Calculated properties

According to DFT (r2SCAN), YRh5Sb2 [Immm, #71] has a states at the Fermi level per eV per atom of its element (Y 4d) of 0.39, a states at the Fermi level per eV per atom of its element (Rh 4d) of 0.79, a states at the Fermi level per eV per atom of its element (Sb 5s) of 0.055 and a states at the Fermi level per eV per atom of its element (Sb 5p) of 0.23.
According to r2SCAN+U+rVV10, K2NaCu2Br6 [C2/m, #12] has a magnetic moment of 0.00 μB per atom.
At the r2SCAN shifted to the HSE06 gap level, La2ZrN2Se2 [I4/mmm, #139] shows a refractive index at long wavelengths of 2.86, an electronic permittivity of 8.17, a refractive index at 589 nm of 3.11, a birefringence at long wavelengths of 0.024, a birefringence at 589 nm of 0.153 and an onset of direct absorption at 1 per μm of 1.61 eV.
According to r2SCAN+U and HSE06, Co2AlO4 [Imma, #74] has a static dielectric constant of 8.8.
According to DFT (PBEsol), Ga2Al2N3P [R3m, #160] has a density of states within about 0.4 eV of the Fermi level of 0.111 states/eV per atom.
According to DFT (r2SCAN), Zn2Ga2Bi [I4/mmm, #139] has a mean Bader charge (Zn) of -0.07 e, a mean Bader charge (Ga) of 0.01 e and a mean Bader charge (Bi) of 0.11 e.
At the r2SCAN+U level, σ-nickel pyrophosphate [P2_1/c, #14] (at 300 K) shows a median free path (heat carriers) of 23 nm, a median speed (heat carriers) of 3.6 km/s and a median lifetime (heat carriers) of 5.1 ps.
At the r2SCAN+rVV10 level, SrAgBi2 [P4/nmm, #129] shows a wavelength (dip in reflectance) of 510 nm and a reflectance (dip in reflectance) of 21 %.
At the rev-vdW-DF2 level, BiSbSe4 [P-1] shows a hole mass (harmonic mean over directions) of 0.310 m_e.
According to hybrid DFT (HSE06), Sr2PtAu [P4/mmm, #123] has a formation energy of -0.73 eV per atom.
At the DFT (r2SCAN) level, InNbS2 [P-6m2] shows a density of 5.60 g/cm³, an energy above competing phases of 38 meV/atom, a cohesive energy of 4.69 eV/atom and a states at Fermi level of 0.40 per eV per atom.
According to hybrid DFT (HSE06), TiVO3 [R3c] (remark: not the ground state) has a formation energy of -2.96 eV per atom.
At the DFT (r2SCAN) level, Hf2(CN2)N2 [P-3m1] shows a thermal expansion at 300 K (a) of 6.7 ppm/K, a thermal expansion at 300 K (b) of 6.7 ppm/K and a thermal expansion at 300 K (c) of 8.0 ppm/K.
At the DFT (r2SCAN) level, Mo (molybdenum) shows a lattice constant a of 3.151 Å, a density of 10.19 g/cm³, a mean distance to the nearest neighbour of 2.729 Å and a mean distance from Mo to its 8 nearest neighbours of 2.729 Å. Experiment gives it a = 3.147 Å (bcc, 293 K) and a density of 10.2 g/cm³ (bcc, 298 K).
At the DFT (PBEsol) level, TaW4Mo [P-3m1, #164] (remark: doubtful) shows a Drude plasma energy (in the basal plane) of 7.291 eV.
According to r2SCAN+rVV10, Hf(0001) on Sc2O3(110) has a spacing of 1.18 Å.
At the r2SCAN+U level, Li3FeO4 [P2/c, #13] shows a Curie Weiss temperature of -97 K.
At the r2SCAN+rVV10 level, spinel Dy2CdS4 (at 600 K) shows a frequency below which heat is carried in 100 nm grains (50%) of 41 cm-1 and a frequency below which heat is carried in 100 nm grains (90%) of 115 cm-1.
According to DFT (PBEsol), Zr4CdGa [I422, #97] has a lowest optical phonon at the zone centre (negative if imaginary) of 87.52 cm⁻¹.
At the r2SCANh level, a neutral arsenic-on-sulfur antisite defect in LaAsS [Pnma, #62] (48-atom cell) shows a net spin moment of the cell of 1 μB and a largest spin moment on one atom of 0.287 μB.
According to r2SCAN+rVV10, cubic double perovskite Cs2KInCl6 has an electron density of states mass of 0.55 m_e, an effective density of conduction states at 300 K of 1e+19 per cm³, a distance to the next conduction band of 2.02 eV, a hole mass of 3.1 m_e, a hole density of states mass of 10 m_e and an effective density of valence states at 300 K of 8.5e+20 per cm³.
According to PBE0, PtS [P42/mmc] has a calculated least direct gap of 2.54 eV. Measurements on it find a band gap of 0.64 eV (thermal gap).
At the DFT (r2SCAN) level, BaSrSi4O4N4 [P1] shows an energy above hull of 2 meV/atom, a cohesive energy of 6.08 eV/atom and a density of 4.05 g/cm³.
According to DFT (r2SCAN), CaMg6Zn2 [P4/mmm, #123] has a field gradient Vzz (Ca) of 0.65 ×10²¹ V/m², a field gradient's asymmetry (Ca) of 0.00, a quadrupole coupling size (Ca) of 0.643 MHz, a highest NQR line (Ca) of 0.138 MHz, a field gradient Vzz (Zn) of -2.01 ×10²¹ V/m² and a field gradient's asymmetry (Zn) of 0.00.